DFT results

Task: estimate the r²SCAN with HSE06 band edges result for a missing O atom (v_O) in La2Ti3O9 in C2/m (site 2c at 0 0 0.5, in the growth that favours it most) (remark: further charges may be stable; The perfect crystal gains by a distortion that a defect or a carrier set off in another calculation, so it is probably unstable at 0 K, and these numbers are for the undistorted form).
Answer: formation energy with the Fermi level at midgap -2.99 eV

Q: What does r2SCAN give for V5FeRu6 in Cmmm?
A: The mean Bader basin volume V_Bader of V is 9.2 Å^3, the mean Bader basin volume V_Bader of Fe is 10.4 Å^3 and the mean Bader basin volume V_Bader of Ru is 17.3 Å^3.

Task: estimate the r2SCAN result for CoPdAg2In in P3m1 (+2.4% biaxial strain in the (0001) plane, other dimensions held).
Answer: lowest zone-centre optic mode frequency (negative when imaginary) 79.23 1/cm

Q: What does r²SCAN+rVV10 give for Ba5Hf4S13(1 0 2) in I4/mmm (BaS-terminated, with HfS2 beneath, from the bulk band edges)?
A: The surface ionization energy is 4.92 eV.

Q: What does r2SCAN give for gadolinium aluminum garnet (Gd3Al5O12)?
A: The maximum spin moment within an atomic sphere is 6.87 Bohr magnetons and the energy by which the best altermagnetic configuration is favored over the best non-altermagnetic one is 0.0 meV per magnetic atom.

Q: What does r2SCAN give for LaCuGe in P6_3/mmc?
A: The magnitude of CQ(Cu) is 48.0 MHz, the highest NQR transition frequency for Cu is 24.0 MHz, the main component Vzz of the EFG tensor at Ge is -2.78 ×10²¹ V/m², the EFG asymmetry (Ge) is 0.00, the magnitude of CQ(Ge) is 13.2 MHz and the highest NQR transition frequency for Ge is 2.20 MHz.

Task: estimate the PBEsol result for In4N3As in Pm (on the lattice of In4N3P).
Answer: lowest zone-centre optic mode frequency (negative when imaginary) 40.50 1/cm

Q: What does r²SCAN+D4 give for As2TeSe2(0001) in R3m?
A: The surface energy per unit area is 0.16 J/m2.

Q: What does r²SCAN+U give for ZnNiScO4 in C2/c (at 300 K)?
A: The lattice thermal conductivity κL in the a direction is 16 W/m-K, the κ_lat (b axis) is 16 W/m-K and the c-axis phonon thermal conductivity kph is 13 W/m-K.

Task: estimate the r²SCAN+U result for NiRhO2 in R-3m.
Answer: atomic volume 10.7 Å^3/atom

Task: estimate the r2SCAN result for chromium nitride (CrN) in P6_3/mmc.
Answer: elastic constant C11 462 GPa, elastic constant C12 125 GPa, elastic constant C13 148 GPa, elastic constant C33 653 GPa and elastic constant C44 227 GPa

Task: estimate the r2SCAN result for CaYRh2 in P4/mmm.
Answer: mean Bader basin volume V_Bader of Ca 12.9 Å^3, mean Bader basin volume V_Bader of Y 14.2 Å^3 and mean Bader basin volume V_Bader of Rh 26.1 Å^3

Q: What does r2SCAN give for Ti2VB4 in Immm?
A: The σ_abs/V for a small spherical nanoparticle in water at λ = 400–700 nm is 13 μm²/μm³ and the σ_abs/V for a small spherical nanoparticle in water at λ = 700–1350 nm is 5.0 μm²/μm³.

Task: estimate the r²SCAN+rVV10 result for Ge3TeSe2 in P3m1 (at 600 K).
Answer: frequency below which phonons contribute 50% of κL 54 1/cm and frequency below which phonons contribute 90% of κL 120 1/cm

Task: estimate the r2SCAN result for YIr2Si2 in I4/mmm.
Answer: bulk elastic modulus 188 GPa

Q: What does r²SCAN with HSE06 band edges give for Cr replacing Sr (Cr_Sr) in Ba2SrO3 in Immm?
A: The charge-state transition level (+/0) referenced to the VBM is 2.87 eV, the charge-state transition level (+/0) under the CBM is 0.67 eV, the charge-state transition level (0/-) referenced to the VBM is 3.25 eV and the charge-state transition level (0/-) under the CBM is 0.29 eV.